Computed values

Crystal; Space group; Case; experimental value; Functional; Remark; Result
Y2NiRh3Ga4; P-4m2; -; -; r2SCAN; -; "energy above the hull (EAH) 39 meV/atom; cohesive energy (E_coh) 4.84 eV atom⁻¹; N(EF) 0.46 per eV per atom; Sommerfeld constant without mass enhancement 10.8 mJ/(mol K²); density 7.91 g/cm³"
PrRh2B2C; I4/mmm; -; -; r2SCAN; -; "energy above the hull (EAH) 0.0 meV/atom; N(EF) 0.31 per eV per atom; Sommerfeld constant without mass enhancement 4.44 mJ/(mol K²); density 8.24 g/cm³"
La5Ag2In; I4/mcm; -; -; r2SCAN; -; "energy above the hull (EAH) 24 meV/atom; cohesive energy (E_coh) 3.78 eV atom⁻¹; N(EF) 1.06 per eV per atom; Sommerfeld constant without mass enhancement 20.08 mJ/(mol K²); density 6.77 g/cm³"
LaCoSi3; I4mm; -; -; r2SCAN; -; "vib. entropy (50 K) 7.5 J/(mol K); vib. entropy (100 K) 33.5 J/(mol K); vib. entropy (200 K) 88.5 J/(mol K); vib. entropy (298 K) 131.0 J/(mol K); vib. entropy (600 K) 213.0 J/(mol K); vib. entropy (1000 K) 275.5 J/(mol K)"
K4CdAs2; R-3m; -; -; r2SCAN+rVV10; -; "heat capacity Cv at 50 K 94.5 J/(mol K); heat capacity Cv at 100 K 142.8 J/(mol K); heat capacity Cv at 200 K 165.2 J/(mol K); heat capacity Cv at 298 K 170.1 J/(mol K); heat capacity Cv at 600 K 173.6 J/(mol K); heat capacity Cv at 1000 K 174.3 J/(mol K)"
Fe2NbSn; Fm-3m; -; -; r2SCAN; -; "energy above the hull (EAH) 66 meV/atom; cohesive energy (E_coh) 4.77 eV atom⁻¹; N(EF) 0.40 per eV per atom; Sommerfeld constant without mass enhancement 3.80 mJ/(mol K²); density 8.99 g/cm³; DFT+SOC formation energy -0.017 eV atom⁻¹"
YBiF6; Fm-3m; -; -; r2SCAN; -; "vib. entropy (50 K) 51.2 J/(mol K); vib. entropy (100 K) 118.4 J/(mol K); vib. entropy (200 K) 217.6 J/(mol K); vib. entropy (298 K) 286.4 J/(mol K); vib. entropy (600 K) 418.4 J/(mol K); vib. entropy (1000 K) 518.4 J/(mol K)"
MgBe2S3; Imm2; -; -; r2SCAN, harmonic, at constant volume; -; constant-volume heat capacity at 298 K (r2SCAN, harmonic approximation) 117.6 J/(mol K)
MnCoRhGa; F-43m; -; -; r2SCAN; -; "heat capacity Cv at 50 K 19.2 J/(mol K); heat capacity Cv at 100 K 56.8 J/(mol K); heat capacity Cv at 200 K 85.2 J/(mol K); heat capacity Cv at 298 K 92.8 J/(mol K); heat capacity Cv at 600 K 98.0 J/(mol K); heat capacity Cv at 1000 K 99.2 J/(mol K)"
ZrMoS4; Pm; -; -; PBEsol+DMFT; -; Sommerfeld parameter γ 12.324 mJ/(mol K²)
YAu2ZnGa2; P-3m1; -; -; r2SCAN; -; "energy above the hull (EAH) 56 meV/atom; cohesive energy (E_coh) 3.55 eV atom⁻¹; N(EF) 0.43 per eV per atom; Sommerfeld constant without mass enhancement 6.06 mJ/(mol K²); density 10.21 g/cm³; DFT+SOC formation energy -0.550 eV atom⁻¹"
Hf2TaNi; P4/mmm; -; -; r2SCAN; -; "energy above the hull (EAH) 94 meV/atom; cohesive energy (E_coh) 6.49 eV atom⁻¹; N(EF) 0.67 per eV per atom; Sommerfeld constant without mass enhancement 6.32 mJ/(mol K²); density 13.83 g/cm³; DFT+SOC formation energy -0.167 eV atom⁻¹"
LaCu4Al; Cmmm; -; -; r2SCAN; -; "energy above the hull (EAH) 0.0 meV/atom; cohesive energy (E_coh) 4.13 eV atom⁻¹; N(EF) 0.48 per eV per atom; Sommerfeld constant without mass enhancement 6.78 mJ/(mol K²); density 7.17 g/cm³"
ScTiIr2; Cmmm; in the unit cell of ScHfIr2; -; PBEsol+DMFT; -; Sommerfeld parameter γ 6.852 mJ/(mol K²)
ZnAlON; Pca21; -; -; r2SCAN; -; "vib. entropy (50 K) 2.8 J/(mol K); vib. entropy (100 K) 13.2 J/(mol K); vib. entropy (200 K) 38.8 J/(mol K); vib. entropy (298 K) 63.2 J/(mol K); vib. entropy (600 K) 119.6 J/(mol K); vib. entropy (1000 K) 167.6 J/(mol K)"
Ge3Te2Se; P3m1; -; -; r2SCAN+rVV10; -; "vib. entropy (50 K) 40.2 J/(mol K); vib. entropy (100 K) 108.6 J/(mol K); vib. entropy (200 K) 200.4 J/(mol K); vib. entropy (298 K) 258.0 J/(mol K); vib. entropy (600 K) 361.2 J/(mol K); vib. entropy (1000 K) 437.4 J/(mol K)"
rhombohedral molybdenum diboride (MoB2); -; -; MoB2 (phase not stated): Sommerfeld coefficient 3.39 mJ/(mol K²); PBEsol+DMFT; -; Sommerfeld parameter γ 2.409 mJ/(mol K²)
HgCd2In2Br6; P2/m; -; -; r2SCAN+rVV10; -; "energy above the hull (EAH) 51 meV/atom; cohesive energy (E_coh) 2.39 eV atom⁻¹; N(EF) 0.03 per eV per atom; Sommerfeld constant without mass enhancement 0.9 mJ/(mol K²); density 5.91 g/cm³; DFT+SOC formation energy -0.785 eV atom⁻¹"
TiVMoCo; P4mm; -; -; r2SCAN; -; "energy above the hull (EAH) 115 meV/atom; cohesive energy (E_coh) 5.08 eV atom⁻¹; N(EF) 0.72 per eV per atom; Sommerfeld constant without mass enhancement 6.76 mJ/(mol K²); density 7.58 g/cm³"
GeTeSe; P21/c; -; -; PET-MAD, harmonic, at constant volume, on a structure that the potential relaxed and DFT didn't; -; harmonic heat capacity at 298 K by a learned potential 71.1 J/(mol K)
CrRh2; I4/mmm; -; -; r2SCAN; -; "energy above the hull (EAH) 38 meV/atom; cohesive energy (E_coh) 4.90 eV atom⁻¹; N(EF) 0.99 per eV per atom; Sommerfeld constant without mass enhancement 7.05 mJ/(mol K²); density 10.56 g/cm³"
glassy Sn0.63Ga0.27Zn0.1O1.77; -; -; -; r2SCAN+rVV10; a learned potential made the glass; "vibrational entropy at 300 K 2.37 k_B per atom; phonon zero-point energy 68.8 meV/atom"
MnCrSi2; P21; -; -; PBEsol+DMFT; -; Sommerfeld parameter γ 23.336 mJ/(mol K²)
ordered LaCu2In0.5Ga1.5; P-4m2; -; -; r2SCAN; -; "energy above the hull (EAH) 21 meV/atom; cohesive energy (E_coh) 3.89 eV atom⁻¹; N(EF) 0.56 per eV per atom; Sommerfeld constant without mass enhancement 6.60 mJ/(mol K²); density 7.44 g/cm³"
CsOsF8; P4/nmm; -; -; r2SCAN; -; "vib. entropy (50 K) 69 J/(mol K); vib. entropy (100 K) 127 J/(mol K); vib. entropy (200 K) 216 J/(mol K); vib. entropy (298 K) 288 J/(mol K); vib. entropy (600 K) 441 J/(mol K); vib. entropy (1000 K) 563 J/(mol K)"
Ti3Nb3Ge2Si; P-62m; -; -; r2SCAN; -; "energy above the hull (EAH) 6 meV/atom; cohesive energy (E_coh) 5.75 eV atom⁻¹; N(EF) 0.53 per eV per atom; Sommerfeld constant without mass enhancement 11.34 mJ/(mol K²); density 6.77 g/cm³"
ScPtZn3; P21/m; -; -; r2SCAN; -; "energy above the hull (EAH) 36 meV/atom; cohesive energy (E_coh) 3.43 eV atom⁻¹; N(EF) 0.23 per eV per atom; Sommerfeld constant without mass enhancement 2.65 mJ/(mol K²); density 9.13 g/cm³; DFT+SOC formation energy -0.593 eV atom⁻¹"
OsO2Br2; I4/mmm; -; -; r2SCAN+rVV10; -; "energy above the hull (EAH) 15 meV/atom; cohesive energy (E_coh) 4.12 eV atom⁻¹; N(EF) 0.67 per eV per atom; Sommerfeld constant without mass enhancement 7.90 mJ/(mol K²); density 6.17 g/cm³; DFT+SOC formation energy -0.680 eV atom⁻¹"
MnPd4Al; Cmmm; -; -; r2SCAN; -; "energy above the hull (EAH) 32 meV/atom; cohesive energy (E_coh) 4.48 eV atom⁻¹; N(EF) 0.28 per eV per atom; Sommerfeld constant without mass enhancement 4.02 mJ/(mol K²); density 9.62 g/cm³"
Tl3RuBr2F6; C2/m; -; -; r2SCAN; -; "energy above the hull (EAH) 77 meV/atom; cohesive energy (E_coh) 3.37 eV atom⁻¹; N(EF) 0.20 per eV per atom; Sommerfeld constant without mass enhancement 5.6 mJ/(mol K²); density 5.51 g/cm³; DFT+SOC formation energy -1.619 eV atom⁻¹"
FeCo2; P4/mmm; -; -; r2SCAN, quasi-harmonic to first order, at constant pressure, with the electrons' part, if any; -; r2SCAN isobaric heat capacity at 300 K 70.2 J/(mol K)
Ni2AgAl3; P4/mmm; (110) surface, 4.1 Å film; -; PBEsol+DMFT; -; Sommerfeld parameter γ 8.166 mJ/(mol K²)